Computed values

AgPS (Pnma, No. 62), vacancy on the Ag sublattice by r2SCAN with HSE06 band edges → (0/-1) level relative to the valence band maximum 0.05 eV, (0/-1) level's depth below the conduction band minimum 0.84 eV
θ-Al₂O₃ (C2/m, No. 12), vacancy on the O sublattice, 4i site at (0.16, 0, 0.61) by r2SCAN with HSE06 band edges (remark: further charges may be stable) → (+2/0) level relative to the valence band maximum 3.48 eV, (+2/0) level's depth below the conduction band minimum 3.09 eV